r²SCAN+rVV10 gives KCdAcCl₆ (P-31c, #163) a cell volume of 572.0 Å³ and a number of atoms in the cell of 18. PET-MAD-S 1.6 (machine-learned potential) gives Fr₂WOCl₅ (I4mm, #107) a unit cell volume of 537.2 Å³, a number of formula units Z of 2 and a volume per atom of 29.85 Å³. DFT (r2SCAN) gives α-copper pyroarsenate a cell volume of 553.5 Å³ and a number of formula units Z of 4. DFT (r2SCAN) gives LaO2 (C2/m) a volume of the conventional unit cell of 185.5 Å³ and a number of formula units Z of 4. r²SCAN+D3(BJ) gives SnO2 (P-3m1) a cell volume V (3 atoms) of 39.93 Å³. DFT (r2SCAN) predicts that KHg₂ScTe₄ (C2/m, #12) has a unit cell volume (16 atoms) of 552.3 Å³. DFT (r2SCAN) gives Ni₇Pt₄Ge (Cm, #8) a unit cell volume (24 atoms) of 302.2 Å³. r²SCAN+rVV10+SOC predicts that chalcopyrite copper gallium telluride (I-42d, #122) has a unit cell volume (16 atoms) of 430.9 Å³ and a volume per atom of 26.93 Å³. DFT (r2SCAN) gives Sc4Ag (C2/m) a volume of the conventional unit cell of 231.3 Å³ and a number of formula units Z of 2. DFT (r2SCAN) predicts that KBiTe₂ (R-3m, #166) has a conventional cell volume (hexagonal axes) of 446.8 Å³ and a number of formula units Z of 3. PET-OMat-S (machine-learned potential) predicts that Au₂AgSb (P-6m2, #187) has a cell volume V of 89.34 Å³, a number of atoms in the cell of 4 and a volume per atom of 22.33 Å³. r²SCAN+rVV10 gives Pb₄Sb₂S₅Te₂ (R-3m, #166) a conventional cell volume (hexagonal axes) of 1081 Å³, a number of formula units Z of 3 and a volume per atom of 27.72 Å³. DFT (r2SCAN) gives Mg2GeSiO6 (R3) a cell volume V (hexagonal axes) of 276.6 Å³ and a number of formula units Z of 3. r²SCAN+rVV10 predicts that Cs2HgSnTe4 (C2/c) has a cell volume (64 atoms) of 2736 Å³ and a volume per atom of 42.75 Å³. DFT (r2SCAN) gives FrAsH (C2/m, #12) a unit cell volume of 374.2 Å³ and a number of formula units Z of 4. LAK gives CaPbTi2O6 (P4/mmm) a unit cell volume of 121.1 Å³ and a number of atoms in the cell of 10. hybrid DFT (HSE06) gives LaScPt₂ (Amm2, #38) a cell volume (8 atoms) of 175.8 Å³. DFT-LDA predicts that Ta₂Al (P-62m, #189) has a cell volume (Z = 2) of 100.5 Å³. DFT (PBE) gives HfMoS₅ (I4mm, #107) a conventional cell volume (14 atoms) of 489.7 Å³ and a volume per atom of 34.98 Å³. DFT (PBE) gives MgCd₂Co₃O₆ (Cm, #8) a unit-cell volume (Z = 2) of 320.8 Å³. DFT (r2SCAN) predicts that NiSn (P6₃/mmc, #194) has a unit cell volume of 68.00 Å³ and a number of atoms in the cell of 4. r²SCAN+rVV10 gives Na₈CdPdSc₄O₁₂ (P-1, #2) a volume of the conventional unit cell (26 atoms) of 320.3 Å³. MACE-MPA-0 (machine-learned potential) predicts that Mo₃RuCo₂Si₃ (P3m1, #156) has a unit cell volume of 136.3 Å³, a number of atoms in the cell of 9 and a volume per atom of 15.15 Å³. DFT (r2SCAN) gives KNaMn₄As₄ (P4/mmm, #123) a conventional cell volume (10 atoms) of 214.4 Å³.